DFT results

Compound; Symmetry; Functional; Result
Ge7Si9; P1; r2SCAN; "C45 0.0 GPa; C46 0.0 GPa; C56 0.0 GPa"
Al2W3Si4; C2; r2SCAN; "C11 422 GPa; C12 96.9 GPa; C13 110 GPa; C22 399 GPa; C23 113 GPa; C33 483 GPa"
Cs2TiO8P2; P212121; r2SCAN; "C11 66.5 GPa; C12 18.4 GPa; C13 16.4 GPa; C22 54.0 GPa; C23 23.7 GPa; C33 34.6 GPa"
ordered Hg0.25Zn0.75S; P-43m; r2SCAN; "C11 95.9 GPa; C12 61.6 GPa; C44 38.6 GPa"
C12H8FeN4S2; C2/c; r2SCAN+rVV10; "C11 22.4 GPa; C12 5.1 GPa; C13 21.0 GPa; C22 217 GPa; C23 7.5 GPa; C33 51.3 GPa"
C6H18Cl2N18NiO4; P3; r2SCAN+rVV10; C15 0.3 GPa
Hf3Zr2In; Cmmm; r2SCAN; "C11 138 GPa; C12 88.3 GPa; C13 79.8 GPa; C22 140 GPa; C23 88.0 GPa; C33 131 GPa"
Al2SrAs2O7; R32; r2SCAN; "C11 143 GPa; C12 67.8 GPa; C13 34.9 GPa; C33 106 GPa; C44 16.0 GPa; C14 4.7 GPa"